DFT results

We ran DFT (r2SCAN) on hexagonal hafnium tantalum aluminum carbide HfTaAlC (#187) and found that its convex hull distance ΔE_hull is 33 meV/atom, its E_coh is 7.07 eV/atom, its density of states at the Fermi energy is 0.33 per eV per atom, its γ_band is 3.08 mJ/(mol K²), its volumetric mass density is 10.85 g/cm3 and its formation energy per atom including spin-orbit coupling is -0.697 eV/atom.
When TiMnRuGa (F-43m) is calculated with DFT (r2SCAN), the convex hull distance ΔE_hull is 49 meV/atom, the E_coh is 4.75 eV/atom, the density of states at the Fermi energy is 0.45 per eV per atom, the γ_band is 4.24 mJ/(mol K²) and the volumetric mass density is 8.11 g/cm3.
When tetragonal Rh2AuGa2 intermetallic (#127) is calculated with DFT (r2SCAN), the convex hull distance ΔE_hull is 106 meV/atom, the E_coh is 4.47 eV/atom, the density of states at the Fermi energy is 0.42 per eV per atom, the γ_band is 4.90 mJ/(mol K²), the volumetric mass density is 12.2 g/cm3 and the formation energy per atom including spin-orbit coupling is -0.475 eV/atom.
We ran DFT (r2SCAN) on VNiPd4 (C2/m) and found that its convex hull distance ΔE_hull is 63 meV/atom, its E_coh is 4.43 eV/atom, its density of states at the Fermi energy is 0.87 per eV per atom, its γ_band is 12.30 mJ/(mol K²) and its volumetric mass density is 10.54 g/cm3.